DFT results

HfCrP (space group P-62m) by DFT (r2SCAN) => elastic modulus c11 302 GPa, elastic modulus c12 91.1 GPa, elastic modulus c13 108 GPa, elastic modulus c33 280 GPa, elastic modulus c44 133 GPa
AgCu2SiF8 (space group P-1) by DFT (r2SCAN) => elastic modulus c24 15.7 GPa, elastic modulus c25 2.8 GPa, elastic modulus c26 -2.0 GPa, elastic modulus c34 13.8 GPa, elastic modulus c35 -3.8 GPa, elastic modulus c36 -7.3 GPa